Simulation summary

Compound, Space group, System, Theory, Remark, Surface energy [J m-2]
nickeline (NiAs), -, "(11-24) surface plane, no spin", r2SCAN meta-GGA, -, 1.03
PtPdZn4, C2/m, "(100) surface plane, 12.2 Å film", r2SCAN+SOC, doubtful: it includes the strain energy of another functional's geometry, 1.03
K7Th6F31, R3, (11-20) surface plane, r2SCAN meta-GGA, -, 0.44
Ce3Si2S8Br, C2/c, "(110) surface, ending in half a plane of Br over Ce", r2SCAN meta-GGA, -, 0.43
ZnPtS2, P4_2/mmc, (001) surface plane, r2SCAN meta-GGA, may be polar, 1.94
Ti3Cr3Ge2Si, P-62m, (11-20) surface plane, r2SCAN meta-GGA, -, 2.16
Co2Te3O8, C2/c, (110) surface plane, r2SCAN meta-GGA, -, 0.41
inverse perovskite Sc3InC, -, "(111) surface plane, terminated by half a plane of C, with Sc3In beneath", r2SCAN meta-GGA, -, 2.13